Task: estimate the PBEsol+DMFT at 600 K, paramagnetic result for rhombohedral O6 Ru1 Sr4 [R-3c].
Answer: largest unscreened (instantaneous) local moment along one axis within DMFT 2.07 Bohr magnetons, largest long-lived local moment along one axis in paramagnetic DMFT 1.71 Bohr magnetons and E_g (DMFT, paramagnetic) 0.6 eV